First-principles data

MgTaN2 (space group I41/amd) by DFT (r2SCAN) → compression modulus 263 GPa
AgIn3As2Te2 (space group P-4m2) by DFT (r2SCAN) → compression modulus 49 GPa
ScAuAl (space group P-62m) by DFT-PBEsol → compression modulus 117 GPa
HgMn3Te4 (space group P-4m2) by r²SCAN+rVV10 → compression modulus 42 GPa
Fe5Co5PtNi (space group Imm2) by EAM (force field) → compression modulus 200 GPa
Ba4Pt3Ag (space group Pmm2) by DFT (r2SCAN) → compression modulus 40 GPa
La2Pd4AgAl3 (space group P-4m2) by DFT (r2SCAN) → compression modulus 101 GPa
La6InAgZn4 (space group I4/mmm) by MACE-MPA-0 (machine-learned potential) → compression modulus 45 GPa
La2Pd3ZnAl4 (space group P-4m2) by DFT (r2SCAN) → compression modulus 97 GPa
Ag2GeS3 (space group Cmc21) by DFT (r2SCAN) → compression modulus 56 GPa
Sc4CoZn (space group F-43m) by DFT (r2SCAN) → compression modulus 75 GPa
AgNiF6 (space group R-3) by r²SCAN+U → compression modulus 37 GPa
YBi2MnO6 (space group P1) by r²SCAN+U → compression modulus 70 GPa
CaY2Te4 (space group Pnma) by DFT (r2SCAN) → compression modulus 43 GPa
MgCd2Se2S (space group Cmc2_1) by DFT (r2SCAN) → compression modulus 54 GPa
Y3BiO7 (space group Cmcm) by DFT (r2SCAN) → compression modulus 157 GPa
Cs8NaAu6 (space group R-3) by DFT (r2SCAN) → compression modulus 8 GPa
SrO3 (space group Aea2) by DFT (r2SCAN) → compression modulus 65 GPa
RbAuSeS2 (space group C2/c) by MACE-MPA-0 (machine-learned potential) (remark: doubtful: it relaxed to a cell whose proportions differ from the given one's by over 8%) → compression modulus 12 GPa
Ti4CoRh3 (space group P4/mmm) by DFT (r2SCAN) → compression modulus 194 GPa
BaGe2Te3 (space group P-3m1) by PET-OMAD-S (machine-learned potential) → compression modulus 41 GPa
VMoC2 (space group P6_3/mmc) by DFT (r2SCAN) → compression modulus 330 GPa
potassium hexafluorosilicate (K2SiF6) (space group Fm-3m) by r²SCAN+rVV10 → compression modulus 29 GPa
ordered SrNi2Mg1.5Zn1.5 (space group Cmmm) by DFT (r2SCAN) → compression modulus 68 GPa
RbBe2(BO3)F2 (space group R32) by DFT (r2SCAN) → compression modulus 56 GPa
KCd2MnO4(OH)4 (space group P-1) by DFT (r2SCAN) → compression modulus 26 GPa
τ-Nb2Co21B6 by DFT (r2SCAN) → compression modulus 238 GPa
Li2ZnGeTeS3 (space group P1) by r²SCAN+rVV10 → compression modulus 42 GPa
zinc antimony nitride (Zn2SbN3) (space group Imm2) by r²SCAN+rVV10 → compression modulus 153 GPa
La2Ag4In5 (space group Immm) by DFT (r2SCAN) → compression modulus 64 GPa
VPd6Au2 (space group P-62m) by DFT (r2SCAN) → compression modulus 167 GPa
Zr2Cr4Al3C3 i-MAX phase by DFT (r2SCAN) → compression modulus 150 GPa